Simulation summary

| crystal | space group | system | method | result |
|---|---|---|---|---|
| CsBrF<sub>2</sub> | #166 | -1.5% biaxial strain in the (0001) plane | MS0 | energy relative to the unstrained structure 1.364 meV/atom; direction-averaged in-plane stress σ<sub>ip</sub> (positive for tension) -0.414 GPa |
| NaScPb<sub>2</sub>O<sub>6</sub> | #146 | +1% biaxial strain in the (10-10) plane | r2SCAN | energy relative to the unstrained structure 1.520 meV/atom; direction-averaged in-plane stress σ<sub>ip</sub> (positive for tension) 1.821 GPa |
| Zr<sub>2</sub>Te<sub>3</sub>SeCl<sub>4</sub> | #8 | +3% shear strain between [100] and [010] | PET-MAD-S 1.6 (machine-learned potential) | energy relative to the unstrained structure 2.226 meV/atom; σ<sub>shear</sub> 0.754 GPa |
| ordered AlP<sub>0.5</sub>Sb<sub>0.5</sub> | #26 | +0.5% biaxial strain in the (001) plane | PBEsol | energy relative to the unstrained structure 0.528 meV/atom; direction-averaged in-plane stress σ<sub>ip</sub> (positive for tension) 0.727 GPa |
| Ag<sub>2</sub>HgPbS<sub>2</sub>Te<sub>2</sub> | #5 | +2% uniaxial strain along [010] | MACE-MPA-0 (machine-learned potential) | energy relative to the unstrained structure 0.536 meV/atom; axial stress under uniaxial loading (tensile positive) 0.282 GPa |
| Ga<sub>4</sub>PAsSb<sub>2</sub> | #25 | -0.75% uniaxial strain along [010] | SevenNet-0+D3(BJ) (machine-learned potential) | energy relative to the unstrained structure 0.220 meV/atom; axial stress under uniaxial loading (tensile positive) -0.401 GPa |
| Ba<sub>3</sub>Sc<sub>4</sub>O<sub>9</sub> | #148 | -2% biaxial strain in the (0001) plane | rigid-ion Morse (force field) | energy relative to the unstrained structure 11.24 meV/atom; direction-averaged in-plane stress σ<sub>ip</sub> (positive for tension) -6.356 GPa |
| cubic perovskite BaZrO<sub>3</sub> | - | +1% uniaxial strain along [001] | rigid-ion Morse (force field) | energy relative to the unstrained structure 1.527 meV/atom; axial stress under uniaxial loading (tensile positive) 3.250 GPa |
| MgBe<sub>2</sub>ZnS<sub>4</sub> | #111 | +2% biaxial strain in the (001) plane, other dimensions held | rSCAN | energy relative to the unstrained structure 7.138 meV/atom; direction-averaged in-plane stress σ<sub>ip</sub> (positive for tension) 3.258 GPa |
| cubic HgTe | #216 | -1.5% biaxial strain in the (001) plane | HSE06 | energy relative to the unstrained structure 1.984 meV/atom; direction-averaged in-plane stress σ<sub>ip</sub> (positive for tension) -0.646 GPa |
| CuAl<sub>3</sub>P<sub>2</sub>Se<sub>2</sub> | #115 | -1% biaxial strain in the (001) plane | PBEsol | energy relative to the unstrained structure 1.387 meV/atom; direction-averaged in-plane stress σ<sub>ip</sub> (positive for tension) -1.075 GPa |
| C<sub>10</sub>HgMn<sub>2</sub>O<sub>10</sub> | #2 | +4.5% biaxial strain in the (010) plane, other dimensions held | r²SCAN+rVV10 | energy relative to the unstrained structure 4.287 meV/atom; direction-averaged in-plane stress σ<sub>ip</sub> (positive for tension) 0.830 GPa |